First-principles data

Calculations on CrZrSbO6 in P-31c with r2SCAN+U yield a volume of the unit cell (18 atoms) of 205.0 Å³. With r2SCAN+D3(BJ), we obtain for Sn3Ge2Pb in I-4m2 a unit-cell volume (12 atoms) of 376.8 Å³ and a volume per atom of 31.40 Å³. Calculations on ordered ZnTe0.2S0.8 in I-4m2 with r2SCAN+rVV10 yield a cell volume (20 atoms) of 418.8 Å³. With LDA+U, we obtain for EuNi2Si2 in I4/mmm a unit-cell volume of 151.7 Å³ and a number of atoms in the cell of 10. Calculations on Ti4In3B2 in Pmmm with DFT (r2SCAN) yield a unit cell volume of 283.9 Å³ and a number of atoms in the cell of 18. Calculations on Xe in P6_3/mmc with r2SCAN+D4 yield a volume of the conventional unit cell of 124.1 Å³, a number of atoms in the cell of 2 and a volume per atom of 62.06 Å³. With DFT (r2SCAN), we obtain for CaCu10Zn2 in Fmmm a conventional cell volume of 692.6 Å³ and a number of formula units Z of 4. With MACE-MPA-0 (machine-learned potential), we obtain for GeHfSiO6 in P2 a volume of the unit cell of 164.3 Å³, a number of atoms in the cell of 9 and a volume per atom of 18.25 Å³. With DFT (PBEsol), we obtain for BaAl2B2O7 in R32 a unit cell volume (hexagonal axes, Z = 3) of 534.1 Å³. With DFT (PBEsol), we obtain for LaLuAl2O6 in P4/mmm a volume of the conventional unit cell of 102.5 Å³ and a number of formula units Z of 1. Calculations on NbSi2C3 in Cmc21 with MACE-MPA-0 (machine-learned potential) yield a cell volume (24 atoms) of 280.2 Å³. With DFT (PBEsol), we obtain for ZrGe3O8 in C222 a cell volume (Z = 2) of 275.2 Å³. With WC, we obtain for LiRhIn2 in Fm-3m a volume of the unit cell (Z = 4) of 268.0 Å³ and a volume per atom of 16.75 Å³. Calculations on ordered W0.5Mo0.5Te2 in Pmn2_1 with PBE+D3(BJ) yield a unit cell volume (12 atoms) of 291.2 Å³. With EAM (force field), we obtain for Fe2CoNi3 in P-3m1 a unit-cell volume of 66.94 Å³ and a number of atoms in the cell of 6. With DFT (r2SCAN), we obtain for Cu2Ru2O5 in Pmmn a unit cell volume (18 atoms) of 226.3 Å³. With SCAN+rVV10, we obtain for LuScB2O6 in R-3 a volume of the unit cell (hexagonal axes, Z = 3) of 315.4 Å³. Calculations on Cs2HgZnF6 in P-6m2 with r2SCAN+rVV10 yield a conventional cell volume of 352.4 Å³, a number of formula units Z of 2 and a volume per atom of 17.62 Å³. Calculations on Sr3NiO5 in P-1 with r2SCAN+U yield a unit-cell volume (Z = 6) of 746.8 Å³. Calculations on Cu2Co2PtNi in P4/mmm with DFT (r2SCAN) yield a volume of the conventional unit cell of 71.50 Å³, a number of formula units Z of 1 and a volume per atom of 11.92 Å³. Calculations on CoNi3Si8 in Imma with GFN1-xTB (tight binding) yield a unit cell volume (48 atoms) of 714.6 Å³ and a volume per atom of 14.89 Å³. With DFT (PBEsol), we obtain for KNaZn2P2 in P-3m1 a conventional cell volume of 128.9 Å³, a number of atoms in the cell of 6 and a volume per atom of 21.48 Å³. Calculations on Cu4PbGeS4Se2 in Cm with DFT (LDA) yield a conventional cell volume of 468.4 Å³ and a number of formula units Z of 2. Calculations on Sr2TiO4 in Pbam with DFT (r2SCAN) yield a volume of the conventional unit cell (14 atoms) of 192.9 Å³. Calculations on LaH2I in R-3m with r2SCAN+D3(BJ) yield a cell volume (hexagonal axes) of 498.0 Å³ and a number of atoms in the cell of 24. With r2SCAN+SOC, we obtain for KTlI2 in R3m a unit cell volume (hexagonal axes, Z = 3) of 533.2 Å³. With DFT (PBEsol), we obtain for CsRb3Tl2Cl10 in Pmm2 a volume of the conventional unit cell of 542.4 Å³ and a number of formula units Z of 1. Calculations on TiMo3 in Fm-3m with DFT (PBEsol) yield a volume of the unit cell of 243.6 Å³, a number of formula units Z of 4 and a volume per atom of 15.22 Å³. Calculations on SrCuGe in P-6m2 with DFT (r2SCAN) yield a volume of the unit cell (Z = 1) of 70.09 Å³. Calculations on 2H-NbS2 with HSE06+D3(BJ) yield a volume of the conventional unit cell of 106.0 Å³ and a number of atoms in the cell of 6. With hybrid DFT (HSE06), we obtain for Ti2CrN in P-3m1 a unit cell volume of 104.8 Å³ and a number of atoms in the cell of 8. Calculations on body-centered cubic Nb with optB88-vdW yield a cell volume of 36.56 Å³ and a number of atoms in the cell of 2.